Computed values

With GGA-PBEsol, we obtain for LiSmAu$_{2}$P$_{2}$ (space group No. 164) a unit cell volume of 106.6 Å³, a number of formula units Z of 1 and a volume per atom of 17.77 Å³.
With r²SCAN+rVV10, we obtain for Li2Mo3S4 (space group P1) a unit cell volume (18 atoms) of 292.5 Å³.
With r²SCAN, we obtain for LuScCu$_{2}$O$_{2}$Se$_{2}$ (space group No. 99) a unit cell volume (8 atoms) of 122.8 Å³.
Calculations on Ba$_{2}$Sr$_{2}$PbTe$_{5}$ (space group No. 38) with HSE06 yield a unit cell volume of 1582 Å³, a number of atoms in the cell of 40 and a volume per atom of 39.55 Å³.
Calculations on PbAlSiH (space group No. 156) with rVV10 yield a unit cell volume of 78.34 Å³, a number of atoms in the cell of 4 and a volume per atom of 19.59 Å³.
With GGA-PBEsol, we obtain for AlB4Sb5 (space group R3m) a unit cell volume (hexagonal axes, 30 atoms) of 594.3 Å³.
With r²SCAN, we obtain for In4NAs3 (space group P3m1) a unit cell volume (Z = 1) of 200.3 Å³.
Calculations on aluminium vanadate (AlVO$_{4}$) (space group No. 2) with r²SCAN+rVV10 yield a unit cell volume (36 atoms) of 420.5 Å³ and a volume per atom of 11.68 Å³.